| crystal | space group | functional | result |
|---|---|---|---|
| ordered LaMg1.5Zn1.5 | R3m | r2SCAN | energy above hull 9 meV/atom; cohesive energy 2.46 eV/atom; states at Fermi level 0.41 per eV per atom; unenhanced Sommerfeld coefficient 3.88 mJ/(mol K²); density 4.94 g/cm³ |
| PrMn4Al8 | I4/mmm | r2SCAN | energy above hull 14 meV/atom; states at Fermi level 0.33 per eV per atom; unenhanced Sommerfeld coefficient 10.0 mJ/(mol K²); density 4.61 g/cm³; net moment without 4f moments 0.00 μB per formula unit |
| La5RuSe4 | I4/m | r2SCAN+rVV10 | energy above hull 19 meV/atom; cohesive energy 5.71 eV/atom; states at Fermi level 0.93 per eV per atom; unenhanced Sommerfeld coefficient 22.0 mJ/(mol K²); density 6.51 g/cm³ |
| La6S2Se3Si | C2/m | r2SCAN+rVV10 | energy above hull 18 meV/atom; cohesive energy 5.82 eV/atom; states at Fermi level 0.41 per eV per atom; unenhanced Sommerfeld coefficient 11.5 mJ/(mol K²); density 5.83 g/cm³ |